DFT results

With r²SCAN, we obtain for the lutetium–strontium complex (Lu_Hf–Sr_Hf) in baddeleyite-type HfO₂ a minimum computed energy of the pair at 4.54 Å relative to the pair at its shortest separation (total charge -3) of -0.12 eV.

Calculations on rhombohedral MgMnGa₂O₆ (R3) with r²SCAN+SOC yield a MCA constant of 0.013 MJ/m³ and a magnetocrystalline energy of 0.0077 meV per magnetic atom.

Calculations on monoclinic PbGe₃O₈ (P2/m) with r²SCAN+rVV10 yield a hole effective mass (harmonic mean over directions) of 2.238 m₀.

Calculations on monoclinic VTeF₂ (P2/c) with r²SCAN+U+rVV10 yield a plasma energy ħω_p of 5.96 eV, a square root of the mean-square Fermi velocity of 11.4 ×10⁵ m/s, a λ × ρ0 of 19.0 ×10⁻¹⁶ Ω m², a lowest plasma frequency ωp of 0.71 eV, a largest principal value of ωp of 7.65 eV and a ρλ product along the best axis of 12.1 ×10⁻¹⁶ Ω m².

With r²SCAN, we obtain for orthorhombic IrAu₂Zn₈ (Immm) an electron occupation of the 5d subshell per iridium atom of 8.6, an occupied Ir 5d band center relative to the Fermi level of -2.74 eV, an electron occupation of the 5d subshell per gold atom of 9.8, an occupied Au 5d band center relative to the Fermi level of -5.34 eV, an electron occupation of the 3d subshell per zinc atom of 10 and an occupied Zn 3d band center relative to the Fermi level of -7.69 eV.

With r²SCAN, we obtain for orthorhombic TbRhO₃ (Pnma) (at 600 kelvin) a median free path ℓ of the phonons that carry heat of 8.0 nm, a v_median of heat-carrying phonons of 2.6 km/s and a median phonon lifetime (heat-carrying modes) of 2.3 ps.

Calculations on hexagonal Ni₅Si (P-62m) with PET-OMat-S (machine-learned potential) yield a mean atomic volume of 11 Å³/atom.

With r²SCAN+rVV10, we obtain for trigonal CsNaTiBr₆ (P312) an EFG tensor eigenvalue Vzz for Br of 20.7 ×10²¹ V/m², an EFG asymmetry parameter η at the Br site of 0.06, a magnitude of the Br quadrupole coupling constant of 154 MHz and a highest-frequency Br NQR line of 77.2 MHz.

Calculations on SrY2In2 (P4/mbm) with r²SCAN yield a G-modulus of 27.8 GPa, a tensile modulus of 69.5 GPa, a Poisson ratio (ν) of 0.25, a density of 5.31 g/cm³, a bulk modulus of 46.5 GPa and a universal elastic anisotropy index of 0.74.

Calculations on the interchange of one Co atom and one Fe atom in orthorhombic FeCo₂B (Pnma) (charge: 0) with r²SCAN yield a ΔE for site exchange of a nearby atom pair of 0.19 eV.

With r²SCAN, we obtain for MgAu2Al3 (Pmc21) an ε′(633 nm) of -8.6 and an ε″(633 nm) of 22.

With r²SCAN, we obtain for orthorhombic TlCuSc₂S₄ (Cmcm) an electron occupation of the 6s subshell per thallium atom of 1.9, a centroid of the occupied Tl 6s PDOS (E_VBM = 0) of -4.58 eV, an electron occupation of the 6p subshell per thallium atom of 1.0, an electron occupation of the 3d subshell per copper atom of 9.7, a centroid of the occupied Cu 3d PDOS (E_VBM = 0) of -2.53 eV and an electron occupation of the 3d subshell per scandium atom of 1.6.

With HSE, we obtain for oxygen-site carbon (C_O) in cubic SnTe₃O₈ (Ia-3) (on the 16c site with fractional coordinates (0.17, 0.17, 0.17)) (remark: further charges may be stable) a transition level (2-/4+) above Ev of 2.89 eV and a transition level (2-/4+) below Ec of 1.76 eV.

With r²SCAN, we obtain for monoclinic CdP₂O₆ (C2/c) (at 300 kelvin) a frequency at which the normalised accumulated lattice thermal conductivity for 100 nm crystallites reaches 50% of 41 cm⁻¹.

Calculations on monoclinic Ag₂HgGeSe₂S₂ (C2) with r²SCAN+rVV10 and r²SCAN (remark: signs depend on the cell's orientation) yield a piezoelectric stress coefficient e14 of 0.18 C/m², a piezoelectric stress coefficient e16 of -0.22 C/m², a piezoelectric stress coefficient e21 of 0.00 C/m², a piezoelectric stress coefficient e22 of 0.28 C/m², a piezoelectric stress coefficient e23 of 0.56 C/m² and a piezoelectric stress coefficient e25 of 0.37 C/m².

Calculations on tetragonal Fe₅CoNi₂ (I4/mmm) with MEAM (force field) yield an incompressibility of 187 GPa.